Computed values

Within r2SCAN+rVV10, Ba8AgO2 (space group C2/c) is found to have an energy of formation of -1.0 eV/atom.
Within r2SCAN meta-GGA, V₃Nb₂B₆ (space group Cmmm) is found to have an energy of formation of -0.8 eV/atom.
VAlTlF₆ (space group Imma) was studied in r2SCAN+U, where its energy of formation equals -3.2 eV/atom.
Within r2SCAN+rVV10, InPtAs (space group F4̄3m) is found to have an energy of formation of -0.3 eV/atom.
Ga₇Ni₁₆Sc₆ (space group Fm3̄m) was studied in r2SCAN meta-GGA, where its energy of formation equals -0.6 eV/atom.
Within DFT (PBEsol), HgZn₃Mg₄F₈ (space group R3̄m) is found to have an energy of formation of -2.4 eV/atom.
TiGa3 (space group Pm-3m) was studied in SCAN, where its energy of formation equals -0.4 eV/atom.
Within r2SCAN+rVV10, P₂Te₂S₉ (space group Cc) is found to have an energy of formation of -0.1 eV/atom.
Within r2SCAN meta-GGA, EuKGeS₄ (space group P2₁) is found to have an energy of formation of -1.3 eV/atom.
CdKClBr₂ (space group P2₁/m) was studied in WC, where its energy of formation equals -1.5 eV/atom.
Within PET-OMAD-S+D3(BJ) (machine-learned potential), Be₃Zn₂Te₅ (space group I4̄m2) is found to have an energy of formation of -0.3 eV/atom.
Within r2SCAN meta-GGA, MoZnBa₂O₆ (space group Fm3̄m) is found to have an energy of formation of -2.6 eV/atom.
ZnHoCsTe₃ (space group Cmcm) was studied in DFT-LDA, where its energy of formation equals -1.1 eV/atom.
AlIrF₆ (space group R3̄) was studied in RPA@r2SCAN, where its energy of formation equals -2.5 eV/atom.
Gd3FeO6 (space group Cmc21) was studied in HSE06 hybrid DFT, where its energy of formation equals -3.1 eV/atom.
Y7CdZr8N16 (space group P-1) was studied in r2SCAN meta-GGA, where its energy of formation equals -1.8 eV/atom.
CoNi4Rh6Be4Al (space group P4/mmm) was studied in r2SCAN meta-GGA, where its energy of formation equals -0.4 eV/atom.
Ta₄TiHf₃Ge₄ (space group I4mm) was studied in AM05 (remark: doubtful: it includes the strain energy of another functional's geometry), where its energy of formation equals -0.6 eV/atom.
Within r2SCAN+rVV10, WHf₂S₃Te₃ (space group P3m1) is found to have an energy of formation of -1.0 eV/atom.
Within PET-OMat-S (machine-learned potential), GaAlSSe₂ (space group Pmm2) ((2+2) SL) is found to have an energy of formation of -0.7 eV/atom.
NH₆O₂F (space group Pnma) was studied in r2SCAN+rVV10, where its energy of formation equals -0.8 eV/atom.
Mn₃WB₄ (space group Pm) was studied in r2SCAN meta-GGA, where its energy of formation equals -0.4 eV/atom.
Within DFT (PBEsol), Fe7Sn (space group I4/mmm) is found to have an energy of formation of 0.0 eV/atom.
IrRuGa₂ (space group Fm3̄m) was studied in r2SCAN meta-GGA, where its energy of formation equals -0.5 eV/atom.